Simulation summary

Formula, Space group, Theory, Result
Ta4N5, I4/m, PBE, conventional cell volume (18 atoms) 204.0 Å³
Mn3Al18C11, P2/c, r²SCAN, conventional cell volume 775.7 Å³; number of atoms in the cell 64; volume per atom 12.12 Å³
Li2La3In4, C2/m, r²SCAN, conventional cell volume 493.0 Å³; number of formula units Z 2
Cd4S3Br2, I-4m2, r2SCAN+rVV10, conventional cell volume 496.3 Å³; number of formula units Z 2
Sc2In2YN5, Imm2, SevenNet-0 (machine-learned potential), conventional cell volume 256.4 Å³; number of atoms in the cell 20
BaNiGe, Pnma, r²SCAN, conventional cell volume 315.4 Å³; number of atoms in the cell 12
Bi12TiO20, I23, r2SCAN+rVV10, conventional cell volume (66 atoms) 1042 Å³
Ca2CuPI2, P63/mmc, r2SCAN+rVV10, conventional cell volume 331.0 Å³; number of atoms in the cell 12
Ru8GeSi7, Pm-3m, PBEsol, conventional cell volume 199.5 Å³; number of formula units Z 1
CaSc2NiC4, Immm, r²SCAN, conventional cell volume (16 atoms) 192.6 Å³; volume per atom 12.04 Å³
Be3Al, P-6m2, PBEsol, conventional cell volume (Z = 1) 43.17 Å³; volume per atom 10.79 Å³
EuCu5InAl6, Imm2, PBE+U, conventional cell volume 415.0 Å³; number of atoms in the cell 26
ZrSi2-type HfSi2, -, SevenNet-0 (machine-learned potential), conventional cell volume 196.9 Å³; number of formula units Z 4
anti-CdCl2-type Y2C, -, LAK, "conventional cell volume (hexagonal axes, Z = 3) 213.2 Å³"
Hf3Ge2, P4/mbm, revTPSS, conventional cell volume (Z = 2) 183.1 Å³; volume per atom 18.31 Å³
Ba6SrCa2Zn3, Cmm2, r2SCAN+rVV10, conventional cell volume 1031 Å³; number of atoms in the cell 24
W3Hg, Pm-3n, PBEsol, conventional cell volume 130.5 Å³; number of atoms in the cell 8
W3Se4Te2, P-3m1, rVV10, conventional cell volume (9 atoms) 208.3 Å³
KAu3S2, C2/m, r²SCAN, conventional cell volume 632.4 Å³; number of formula units Z 4; volume per atom 26.35 Å³
VRh4Cu3, C2/m, r²SCAN, conventional cell volume (Z = 4) 413.4 Å³; volume per atom 12.92 Å³
SnGe3, Cc, r²SCAN, conventional cell volume 377.6 Å³; number of formula units Z 4
ZnSiBiSb, I212121, PBEsol, conventional cell volume 457.7 Å³; number of formula units Z 4
Ta2O5, Pmmn, MACE-MPA-0+D3(BJ) (machine-learned potential), conventional cell volume 196.7 Å³; number of formula units Z 2
Pb2ClF5, I4mm, r²SCAN, conventional cell volume (Z = 2) 391.2 Å³
PdCu4Sb, F-43m, r2SCAN-L, conventional cell volume 339.8 Å³; number of atoms in the cell 24
Pt3Ga2Al3Si, Imm2, r²SCAN, conventional cell volume 304.0 Å³; number of atoms in the cell 18
Li2CaP2, I4/mmm, r²SCAN, conventional cell volume 171.4 Å³; number of formula units Z 2
AlBN2, P3m1, RPBE, conventional cell volume (Z = 1) 33.71 Å³
Ni3BeZn2, P-3m1, r²SCAN, conventional cell volume 64.50 Å³; number of formula units Z 1; volume per atom 10.75 Å³
sarcopside Fe3(PO4)2, P21/c, r2SCAN+U, conventional cell volume (26 atoms) 303.7 Å³; volume per atom 11.68 Å³
PdCuAuZn, P4/nmm, r²SCAN, conventional cell volume (8 atoms) 114.0 Å³
GeAs2S2Te2, R-3m, rev-vdW-DF2, conventional cell volume (hexagonal axes) 484.3 Å³; number of atoms in the cell 21